DFT results

Compound & Symmetry & Method & Remark & Total spin moment [μB/formula unit] \\
\hline
tetragonal Co2Ir2C & P4/mmm, tetragonal & optB88-vdW & another spin order may be lower & 3.65 \\
tetragonal Rh2MnIn & P4/mmm, tetragonal & r²SCAN+SOC & - & 4.62 \\
tetragonal Ba3Ca4 & I4/mmm, tetragonal & DFT-r2SCAN & - & 0.19 \\
orthorhombic KBe16Sb5O28 & Cmm2, orthorhombic & DFT-r2SCAN & - & 0.00 \\
Pa3Os2RhP3 & P3m1 & DFT-PBEsol & - & 0.00 \\
tetragonal Li2MgCo & P-42m, tetragonal & DFT-PBE & - & 0.00 \\
monoclinic Tl2MoO4 & C2, monoclinic & r²SCAN+rVV10 & - & 0.00 \\
monoclinic La4Cu3MoO12 & P2_1/m, monoclinic & r²SCAN+U & - & 0.00 \\
trigonal MnPd5Pt3 & P31m, trigonal & DFT-r2SCAN & - & 5.99 \\
tetragonal PtHf2O6 & P4_2/mnm, tetragonal & DFT-r2SCAN & - & 0.00 \\
orthorhombic MgNiFeO(PO4)2 & Pnma, orthorhombic & r²SCAN+U & - & 0.00 \\
fergusonite SmNbO4 & - & DFT-HSE06 & other calculations of this phase find no net moment & 5.00 \\
HfZr2Al4C6 & R-3m & DFT-r2SCAN & - & 0.00 \\
Rb2BeP2 & Cmc21 & DFT-r2SCAN & - & 0.00 \\
orthorhombic V3GaC & Cmcm, orthorhombic & r²SCAN+rVV10 & - & 0.00 \\
La2BeAl2O7 & P-421m & DFT-HSE06 & - & 0.00 \\
orthorhombic Tl2AsF5 & Fmm2, orthorhombic & vdW-DF-cx & - & 0.00 \\
orthorhombic CeIrSi & Pnma, orthorhombic & DFT-r2SCAN & - & 0.79 \\
TlErS2 & P63/mmc & DFT-HSE06 & another spin order may be lower & 2.96 \\
trigonal PSF3 & P-3m1, trigonal & r²SCAN+D4 & - & 0.00 \\
monoclinic LaAu2InO4 & P2/c, monoclinic & DFT-r2SCAN & - & 0.00 \\
trigonal In2GaSiS3 & P-3m1, trigonal & HSE06+D3 & - & 0.00 \\
Na3Mn2P3 & Cmcm & DFT-r2SCAN & - & 0.00 \\
tetragonal Cs2RbUF8 & I-4m2, tetragonal & r²SCAN+U & - & 1.00 \\
hexagonal Ce2Os9B6 & P6/mmm, hexagonal & DFT-PBE & - & 0.00 \\
orthorhombic NaClO4·H2O & Pna2_1, orthorhombic & r²SCAN+rVV10 & - & 0.00 \\
orthorhombic Ti16O31 & Imm2, orthorhombic & DFT-r2SCAN & - & 0.00 \\
cubic Mn4Ni4BiSb3 & P-43m, cubic & AM05 & another spin order may be lower & 16.00 \\
orthorhombic HgSO4 & Pmn2_1, orthorhombic & r²SCAN+D4 & - & 0.00 \\
trigonal Y7Bi3Te6 & P-31m, trigonal & r²SCAN+rVV10 & - & 0.00 \\
trigonal LaCdPSe & P3m1, trigonal & r²SCAN+rVV10 & - & 0.00 \\
Y6Ni2Ag & Immm & DFT-r2SCAN & - & 0.00 \\